DFT results

Compound, Symmetry, Theory, Unit-cell volume [Å³], Number of formula units Z
hexagonal UHg2, "P6/mmm, hexagonal", BEEF-vdW, 73.80, 1